First-principles data

NaCl-type SnSb was studied in GGA-PBEsol, where its density of states N(E) averaged over approximately EF ± 0.2 eV equals 0.440 states/eV per atom, its mean Fermi velocity ⟨vF⟩ equals 13.62 10⁵ m/s, its arithmetic mean of the Voigt and Reuss shear moduli equals 28.77 GPa, its modulus of elasticity (Hill average) equals 74.37 GPa, its elastic stiffness constant C11 equals 143.0 GPa and its elastic stiffness constant C12 equals 18.03 GPa.

Within WC, B2 LaMg is found to have a density of states N(E) averaged over approximately EF ± 0.2 eV of 0.995 states/eV per atom and a mean Fermi velocity ⟨vF⟩ of 3.668 10⁵ m/s.

face-centered cubic Li was studied in r2SCAN+rVV10, where its density of states N(E) averaged over approximately EF ± 0.2 eV equals 0.462 states/eV per atom and its mean Fermi velocity ⟨vF⟩ equals 8.598 10⁵ m/s.

Within r²SCAN, NbP [Cmcm] is found to have a density of states N(E) averaged over approximately EF ± 0.2 eV of 0.483 states/eV per atom, a mean Fermi velocity ⟨vF⟩ of 4.809 10⁵ m/s, an intraband plasma frequency ωp (isotropic average) of 4.831 eV and a directionally averaged resistivity–mean free path product of 12.01 10⁻¹⁶ Ω m².